Calculated properties

* Ag2GeHgS2Se2 [C2], temperature: 300: self-consistent phonons (a learned potential corrected by r²SCAN, on DFT's structure as the potential relaxed it when warm) static frequency of the softest supercell mode at 300 K from SCPH with an r2SCAN-corrected MLIP 15 cm⁻¹, static ω of the softest cell-doubling phonon (T = 300 K, SCPH, r²SCAN-corrected ML potential) 15 cm⁻¹, static SCPH frequency of the lowest zone-center optical mode at 300 K using an r2SCAN-corrected MLIP 22 cm⁻¹, lowest optical ω_static(Γ), if polar (SCPH, 300 K, r2SCAN-corrected MLP) 22 cm⁻¹, anharmonicity measure σ including zero-point motion at 300 K from SCPH with an r2SCAN-corrected potential 0.34, SCPH volume V at T = 300 K with an interatomic potential corrected to the r2SCAN level 24.81 Å3/atom